AgScP2S6 in P-31c, As on S's site, in the growth that favours it most by r²SCAN+rVV10 with HSE06 band edges -> formation energy with Fermi level in mid gap 1.36 eV
BaMgAu$_{2}$Zn$_{2}$ intermetallic in P-3m1 by optB88-vdW -> density of states within about 0.2 eV of the Fermi level 0.504 states/eV per atom
Cd4HgS5 in I-4m2 by GGA-PBEsol -> mean electron mass 0.08 m_e
Sc3Hf4TaN8 in R-3m by r²SCAN -> shear modulus 183 GPa, Young's modulus 445 GPa, Poisson ratio 0.22, density 10.5 g/cm³, hydrostatic bulk modulus 262 GPa, universal anisotropy index 0.11
sodium sulfide Na$_{2}$S$_{3}$ in C2/c, gap: HSE06, wavelength: 589, thickness: 500 by r²SCAN+rVV10 with independent particles and HSE06's gap, where absorption reaches 1 per μm (remark: by direct transitions alone, 0.79 eV above the indirect gap) -> photon energy at which absorption reaches 1 per μm 3.03 eV
Ba2YMoO6 in Fm-3m by r²SCAN -> depth of absorption at 30.4 nm by TDDFT 16.0 nm, depth of absorption at 58.4 nm by TDDFT 5.2 nm, reflectance at 30.4 nm by TDDFT 1.73 %, reflectance at 58.4 nm by TDDFT 14.8 %
IrIn$_{2}$ intermetallic in Fddd, neutral vacant iridium site (Va$_{Ir}$), Ir-rich by r²SCAN -> unrelaxed formation energy 0.99 eV, change of net moment 0.0 μB
yttrium copper telluride Y$_{7}$Cu$_{3}$Te$_{12}$ in P1 by r²SCAN+rVV10 -> distance to the next valence band 0.00 eV